Calculated properties

When Cr2O3 (R-3c) is measured, the ordered moment is 2.8 μB (for Cr, 4.2 K). We ran r²SCAN with its own U and V on rhombohedral chromia [R-3c] (structure optimized with r2SCAN+U) and found that its local spin moment on Cr is 2.48 Bohr magnetons.